compound; symmetry; theory; result
bct Sn; I4/mmm; DFT (PBE); "cell volume V (2 atoms) 55.32 Å³; volume per atom 27.66 Å³"
orthorhombic CaFeOSe; Cmc2_1; r2SCAN meta-GGA; "unit cell volume (Z = 4) 300.6 Å³; volume per atom 18.79 Å³"
orthorhombic TiNiPt2AlGa; Amm2; DFT (PBEsol); "unit cell volume 168.0 Å³; number of atoms in the cell 12; volume per atom 14.00 Å³"
orthorhombic TaNbNi2Si2; Pmn2_1; HISS; "cell volume 157.3 Å³; number of atoms in the cell 12"
Na; P63/mmc; DFT (PBEsol); "unit-cell volume (2 atoms) 72.80 Å³; volume per atom 36.40 Å³"
orthorhombic CuIn2GeO6; Pbca; r2SCAN meta-GGA; "volume of the unit cell 919.2 Å³; number of atoms in the cell 80"
cubic Sc3Sn; Pm-3m; PET-OMAD-S (machine-learned potential); "unit cell volume 87.36 Å³; number of atoms in the cell 4; volume per atom 21.84 Å³"
monoclinic BaSb2P; C2/m; DFT (PBEsol); unit cell volume (16 atoms) 493.6 Å³